Calculated properties

With r2SCAN+rVV10, we obtain for monoclinic K2HoScTe4 (space group P2/m, #10) (remark: 4f levels left out) a calculated E_g^dir of 1.25 eV, a bandgap calculated with spin–orbit coupling (SOC) of 0.96 eV and a calculated lowest direct bandgap including spin-orbit interaction of 0.96 eV.
With r2SCAN shifted to the HSE06 gap, we obtain for monoclinic Cs2Pa3IrO12 (space group C2/m, #12) a refractive index extrapolated to infinite wavelength of 2.25, an optical dielectric constant of 5.05, a 589 nm refractive index of 2.31, a Δn (long-wavelength limit) of 0.206, a birefringence at 589 nm of 0.449 and a threshold energy for direct absorption of 1 per micrometer of 1.21 eV.
With r²SCAN, we obtain for the (100) surface of CePdSb2 (space group P4/nmm) (ending in CePdSb2 over CePdSb2) a site-projected magnetic moment of the outermost Ce atoms of 1.04 μB.
Calculations on tetragonal Au4Ag (space group I4/m, #87) with PBEsol yield a mean density of states in a window of roughly ±0.2 eV centred on E_F of 0.272 states/eV per atom.